Calculated properties

At the DFT-r2SCAN level, MnTa₅ (C2/m, no. 12) shows a reflectivity for light of wavelength 450 nm of 55 %, a reflectivity for light of wavelength 550 nm of 56 %, a reflectivity for light of wavelength 633 nm of 57 % and a reflectivity for light of wavelength 650 nm of 57 %.